DFT results

- orthorhombic ordered Sn₀.₅Si₀.₅O₂ (space group Cmmm, #65): DFT-PBEsol conventional cell volume 119.1 Å³, number of atoms in the cell 12
- tetragonal Ir₃PtGa₄ (space group P4/mmm, #123): DFT-HSE06 cell volume V (8 atoms) 112.8 Å³
- tetragonal Ca₂MgNi₄Al₃ (space group P4̄m2, #115): MACE-MPA-0 (machine-learned potential) unit-cell volume (10 atoms) 176.3 Å³
- rock-salt titanium nitride: DFT-PBE unit cell volume 76.67 Å³, number of formula units Z 4
- TaNb3C2 (space group Pmn21): DFT-PBEsol volume of the conventional unit cell 164.6 Å³, number of formula units Z 2
- orthorhombic LaAlS₂ (space group Pmn2₁, #31): DFT-PBEsol cell volume V 165.3 Å³, number of formula units Z 2
- monoclinic Hf₅N₄Se₄ (space group P2/m, #10): r2SCAN+rVV10 volume of the unit cell 222.7 Å³, number of atoms in the cell 13
- orthorhombic AlB₅As₆ (space group Amm2, #38): PBE+D3(BJ) volume of the unit cell (24 atoms) 444.9 Å³
- rhombohedral Al₂PSb (space group R3̄m, #166): DFT-r2SCAN unit cell volume (hexagonal axes) 234.6 Å³, number of formula units Z 3, volume per atom 19.55 Å³
- NaBaSrO6Cl (space group F-43m): DFT-PBE volume of the conventional unit cell 515.2 Å³, number of formula units Z 4
- tetragonal LiTi₂Ir₃ (space group P4/mmm, #123): DFT-r2SCAN cell volume (6 atoms) 83.76 Å³
- monoclinic HfSbS₄ (space group C2/m, #12): r2SCAN+D3(BJ) cell volume V (12 atoms) 276.9 Å³
- orthorhombic Rh₄Cu₃NiAl₄ (space group Amm2, #38): N12 (remark: doubtful: this method may have relaxed the cell to another structure than the given one) unit-cell volume 349.1 Å³, number of formula units Z 2
- Cs2CdFe(CN)6 (space group Fm-3m): DFT-r2SCAN volume of the unit cell 1229 Å³, number of formula units Z 4
- trigonal RuAgRh₂ (space group P3m1, #156): DFT-PBEsol conventional cell volume (Z = 1) 56.99 Å³
- cubic cobalt distannide (CoSn₂) (space group Fm3̄m, #225): DFT (LDA) conventional cell volume 223.9 Å³, number of atoms in the cell 12
- cubic CaCu₄Tl (space group F4̄3m, #216): DFT-HSE06 cell volume 392.9 Å³, number of atoms in the cell 24
- tetragonal Rb₂KTeH (space group P4/mmm, #123): SG4 unit-cell volume 164.9 Å³, number of atoms in the cell 5
- ZnY3C (space group Pm-3m): AM05 unit cell volume 112.6 Å³, number of atoms in the cell 5
- tetragonal TaAl₈ (space group I4/mmm, #139): EAM (force field) volume of the unit cell (Z = 2) 296.0 Å³
- rhombohedral PbSnSSe (space group R3m, #160): PET-OMat-S (machine-learned potential) unit-cell volume (hexagonal axes, Z = 3) 330.0 Å³
- V2WGe2 (space group P4/mbm): SOGGA unit-cell volume (Z = 2) 139.7 Å³
- Mo₆SnS₈ Chevrel phase: PET-MAD-S 1.6 (machine-learned potential) cell volume V (hexagonal axes, 45 atoms) 851.9 Å³
- monoclinic TiVO₄ (space group P2₁/m, #11): MACE-MPA-0+D3(BJ) (machine-learned potential) unit cell volume 200.8 Å³, number of atoms in the cell 12
- tetragonal CsK₃S₂ (space group P4̄m2, #115): AM05 unit-cell volume 215.1 Å³, number of formula units Z 1, volume per atom 35.85 Å³
- orthorhombic TlAgSe (space group Pnma, #62): vdW-DF-cx unit cell volume (Z = 4) 284.3 Å³
- hexagonal cesium platinide (Cs₂Pt) (space group P6₃/mmc, #194): HSE06+D3 volume of the conventional unit cell 249.3 Å³, number of formula units Z 2
- hexagonal Ni₃Pd (space group P6̄m2, #187): EAM (force field) cell volume (4 atoms) 48.56 Å³
- rhombohedral Sc₃YO₆ (space group R3̄, #148): DFT-PBEsol conventional cell volume (hexagonal axes, 60 atoms) 752.8 Å³, volume per atom 12.55 Å³
- hexagonal ZrCoSn (space group P6̄2m, #189): DFT-r2SCAN volume of the conventional unit cell (9 atoms) 158.7 Å³, volume per atom 17.63 Å³
- Bi2PS2 (space group C2/m): DFT-PBEsol volume of the conventional unit cell 477.9 Å³, number of formula units Z 4
- orthorhombic Pb₃Si₅ (space group C222, #21): PET-MAD-S 1.6 (machine-learned potential) unit-cell volume (16 atoms) 354.2 Å³